monoclinic Bi₂InO₄F [C2/m], (010) slab, film 3.4 angstroms in thickness / hybrid DFT (HSE06) / surface energy σ 0.44 J m-2
monoclinic Sb₂TeSe₂ [C2/m], (401̄) slab / r2SCAN+rVV10 (remark: perhaps lowered by a distortion) / surface energy σ 0.29 J m-2
MnFe5 [Amm2], (010) surface / DFT (r2SCAN) / surface energy σ 2.01 J m-2
monoclinic SnSbSe₃ [P2₁/m], (101̄) slab, outermost layer Se, subsurface Sn / r2SCAN+rVV10 / surface energy σ 0.31 J m-2
monoclinic Ag₂ZnIn₂S₅ [Cm], (010) slab, film 4.0 angstroms in thickness / optPBE-vdW (remark: doubtful: it includes the strain energy of another functional's geometry) / surface energy σ 0.42 J m-2
orthorhombic Hg₂CdTe₂S [Imm2], (100) slab / r2SCAN+rVV10 / surface energy σ 0.32 J m-2
orthorhombic Pt₂TiO₆ [P2₁2₁2], (111) slab / r2SCAN+U (remark: may be polar) / surface energy σ 1.65 J m-2
tetragonal Zr₃GeO₈ [I4̄2m], (110) slab / DFT (r2SCAN) / surface energy σ 1.59 J m-2
Ag2Al2Te3Se [C2], (001) surface / r2SCAN+rVV10 / surface energy σ 0.47 J m-2
Cd2ZnSe3 [Imm2], (100) surface, ending in Cd2ZnSe3 over Cd2ZnSe3 / r2SCAN+rVV10 / surface energy σ 0.48 J m-2
tetragonal Nd₅Ni₂Sb [I4/mcm], (100) slab, spin polarisation off / DFT (r2SCAN) / surface energy σ 0.86 J m-2
Cs2DyCl5 [Pnma], (001) surface, ending in Cs over Cl and 2 Cl / r2SCAN+rVV10 / surface energy σ 0.17 J m-2
monoclinic PtC₈S₄F₁₂ [P2₁/c], (011) slab / r2SCAN+D4 / surface energy σ 0.07 J m-2
tetragonal Ti₂CoNi [P4/mmm], (102) slab / DFT (r2SCAN) / surface energy σ 2.00 J m-2
tetragonal Bi₂O₂Te [I4/mmm], (116) slab / DFT (r2SCAN) / surface energy σ 0.40 J m-2
AgCu2TaS4 [P-42m], (101) surface, ending in half a plane of AgCu over S / DFT (r2SCAN) / surface energy σ 0.52 J m-2